formula & space group & functional & remark & result \\
\hline
orthorhombic dysprosium orthoborate (DyBO3) & P212121 & r2SCAN meta-GGA & 4f moments left out & net magnetisation 0.00 μB per formula unit \\
Na2NbSbO6 & R3 & r2SCAN meta-GGA & - & total spin moment 0.00 μB per formula unit \\
trigonal BiMnRbCl6 & P312 & DFT (PBEsol) & another spin order may be lower & magnetic moment 5.00 μB per formula unit \\
orthorhombic Pd2MnF6 & Pnnm & r²SCAN+U & - & magnetic moment 0.00 μB per formula unit \\
orthorhombic SmBaLiSe3 & Cmcm & DFT (PBE) & 4f moments left out & net magnetisation 0.00 μB per formula unit \\
Co4Ru3Ni & P-4m2 & HSE06 hybrid DFT & another spin order may be lower & magnetic moment per formula unit 11.67 μB \\
NaHf4GaPb2N2 & P63/mmc & r2SCAN meta-GGA & - & total magnetic moment 0.00 μB/formula unit \\
Pb2TmSbO6 & R-3 & HSE06 hybrid DFT & 4f moments left out & net moment per formula unit 0.00 μB \\
tetragonal ZnCdGe2As4 & I-4 & HSE06 hybrid DFT & - & net moment 0.00 μB/formula unit \\
monoclinic TiGe2O6 & C2/c & r²SCAN+U & - & net magnetisation 0.00 μB per formula unit \\
monoclinic InAgTi & C2/m & DFT-LDA & - & total magnetic moment 0.30 μB/formula unit \\
monoclinic Pd2BiSbS2 & P21 & r²SCAN+rVV10 & - & net magnetic moment 0.00 μB per formula unit \\
AlB2-type plutonium diboride & - & DFT (PBE) & - & total magnetic moment 0.00 μB per formula unit \\
tetragonal Ni47Mn16B & I4/mmm & r2SCAN meta-GGA & - & net magnetic moment 87.39 μB per formula unit \\
monoclinic Sb2Te2S & Pm & r²SCAN+rVV10 & - & magnetic moment 0.00 μB/formula unit \\
rhombohedral Co7Mo3Nb2W & R3m & PW91 & another spin order may be lower & magnetic moment 2.10 μB/formula unit \\
triclinic W2BiSe3SBr2Cl & P1 & r2SCAN meta-GGA & - & net magnetisation 0.00 μB per formula unit \\
monoclinic barium orthotellurate (Ba3TeO6) & P21/c & r2SCAN meta-GGA & - & total spin moment per formula unit 0.00 μB \\
orthorhombic Sc2Ba6Te3O18 & Immm & r2SCAN meta-GGA & - & magnetic moment 0.00 μB/formula unit \\
orthorhombic UCa2SrN4 & Fmm2 & r2SCAN meta-GGA & - & total spin moment 0.00 μB per formula unit \\
tetragonal CoRuSc4 & P4/mmm & mTASK & - & magnetic moment 0.97 μB/formula unit \\
monoclinic SbICl2 & P21/m & r²SCAN+rVV10 & - & magnetic moment per formula unit 0.00 μB \\
trigonal Ni4MnP & P3m1 & r2SCAN meta-GGA & - & magnetic moment 6.3 μB/formula unit \\
tetragonal SnGe9 & I-4 & HSE06 hybrid DFT & - & net magnetisation 0.00 μB per formula unit \\
CsAgTe & C2/m & r²SCAN+rVV10 & - & total spin moment 0.00 μB/formula unit \\
orthorhombic CoSc4As & Pnma & r2SCAN meta-GGA & the magnetic order is undecided & total magnetic moment 1.16 μB/formula unit \\
tetragonal OsRuLu4 & P4/mmm & r2SCAN meta-GGA & - & magnetic moment per formula unit 0.00 μB \\
(PH4)(H2PO2) & Cmme & r²SCAN+D4 & - & total spin moment per formula unit 0.00 μB \\
L12 Rh3Sc & - & HSE06 hybrid DFT & - & total magnetic moment per formula unit 0.17 μB \\
Fe3Co4Ga & P4/mmm & r2SCAN meta-GGA & - & magnetic moment 14.97 μB/formula unit \\
orthorhombic LiKO & Cmce & r2SCAN meta-GGA & - & total magnetic moment per formula unit 0.00 μB \\
cubic Fe16Nb15Sb16 & I-43m & r2SCAN meta-GGA & the magnetic order is undecided & net moment 0.00 μB/formula unit \\